Simulation summary

When RbGaBr3 (C2/m, monoclinic) is calculated with DFT-r2SCAN, the average high-frequency dielectric constant is 2.867 and the static refractive index n(0) averaged over directions is 1.693.